{"formula": "tetragonal Zn2Rh3Cr", "sg": "P4/mmm, no. 123", "xc": "r2SCAN meta-GGA", "bulk modulus [GPa]": 199}
{"formula": "Tl3RuCl7", "sg": "Cm", "xc": "r²SCAN+rVV10", "magnetic moment [μB/atom]": 0.00}
{"formula": "monoclinic Tl2Mg(SO4)2·6H2O", "sg": "P21/c, no. 14", "xc": "r2SCAN meta-GGA", "field gradient Vzz (S) [×10²¹ V/m²]": -0.73, "field gradient's asymmetry (S)": 0.67, "quadrupole coupling size (S) [MHz]": 1.23, "highest NQR line (S) [MHz]": 0.660}
{"formula": "monoclinic Al3Au2Mg2", "sg": "C2/m, no. 12", "xc": "r2SCAN meta-GGA", "colour CIELAB (L*)": 83, "colour CIELAB (a*)": 3, "colour CIELAB (b*)": -1, "colour CIELAB (C*)": 3}
{"formula": "trigonal In2Se", "sg": "P-3m1, no. 164", "case": "-1.5% (11-20) biaxial strain", "xc": "HSEsol", "computed band gap [eV]": 0.00}
{"formula": "C10H12MnO4P", "sg": "P-1", "xc": "r²SCAN+rVV10", "volume [Å³/atom]": 9.8}
{"formula": "Ba3Ga3N5", "sg": "C2/c", "expt.": "density 6.004 g/cm³ (monoclinic, calculated from X-ray cell)", "xc": "r2SCAN meta-GGA", "shear modulus [GPa]": 31.1, "Young's modulus [GPa]": 83.1, "Poisson ratio": 0.34, "density [g/cm³]": 5.99, "hydrostatic bulk modulus [GPa]": 84.3, "universal anisotropy index": 1.5}
{"formula": "rhombohedral Ti4Hg3SrO12", "sg": "R3, no. 146", "xc": "r²SCANh, of the electrons alone, at long wavelengths", "birefringence": 0.046, "refractive index": 2.491}